Calculated properties

Formula & Symmetry & Theory & Remark & Result \\
\hline
C1 Cr4 P1 Zn2 & P-3m1, no. 164 & PBEsol+SOC & doubtful & net magnetic moment 0.07 μB per formula unit \\
Ba3 Ge16 Rh4 & I4/mmm, no. 139 & r²SCAN+rVV10 & - & magnetic moment 0.00 μB/formula unit \\
N4 Zr5 & P-3m1, no. 164 & r²SCAN+D4 & - & total magnetic moment 0.00 μB per formula unit \\
Br6 Cd1 Rb2 & P21/c, no. 14 & r²SCAN+rVV10 & - & total magnetic moment 0.00 μB per formula unit \\